Computed values

| formula | symmetry | theory | result |
|---|---|---|---|
| LiPd3H4 | I4/mmm | DFT (r2SCAN) | volume of the conventional unit cell 133.3 Å³; number of atoms in the cell 16 |
| CuScO2 | P4/mmm | PBE+D3(BJ) | volume of the conventional unit cell (4 atoms) 41.65 Å³ |
| Ga2SiTe | I-42d | r2SCANh | volume of the conventional unit cell (Z = 4) 410.6 Å³ |
| LaGa | P2_1/m | DFT-LDA | volume of the conventional unit cell 103.9 Å³; number of atoms in the cell 4; volume per atom 25.97 Å³ |
| AsSeBr | P2_1/m | r2SCAN+D3(BJ) | volume of the conventional unit cell 159.8 Å³; number of formula units Z 2; volume per atom 26.64 Å³ |
| Ta3TiC4 | Pmmm | PET-MAD-S 1.6 (machine-learned potential) | volume of the conventional unit cell (Z = 1) 86.98 Å³; volume per atom 10.87 Å³ |
| ZrIrSb | P-62m | r2SCAN+SOC | volume of the conventional unit cell (Z = 3) 176.8 Å³ |
| TiZnSi | Cmcm | DFT (PBEsol) | volume of the conventional unit cell 175.0 Å³; number of formula units Z 4; volume per atom 14.58 Å³ |
| Na2TlNp3Se6 | C2/m | r2SCAN+rVV10 | volume of the conventional unit cell 676.8 Å³; number of atoms in the cell 24 |
| Ba2CoKN | P4/mmm | BEEF-vdW | volume of the conventional unit cell (Z = 1) 139.3 Å³ |
| NiSbAs | Pmn2_1 | DFT-LDA | volume of the conventional unit cell (Z = 2) 107.1 Å³ |
| TaGeNi12Ga2 | I4/mmm | PET-MAD-S 1.6 (machine-learned potential) | volume of the conventional unit cell (Z = 2) 361.2 Å³ |
| Fe2P-type CoNiP | - | DFT (r2SCAN) | volume of the conventional unit cell (9 atoms) 94.86 Å³ |
| willemite-II Si3N4 | I-43d | DFT (r2SCAN) | volume of the conventional unit cell (Z = 4) 267.3 Å³; volume per atom 9.546 Å³ |
| Ge2O3Cl2 | R-3 | r2SCAN+rVV10 | volume of the conventional unit cell (hexagonal axes, 84 atoms) 1720 Å³ |
| NaGaTe2 | Cccm | hybrid DFT (HSE06) | volume of the conventional unit cell 514.9 Å³; number of atoms in the cell 16; volume per atom 32.18 Å³ |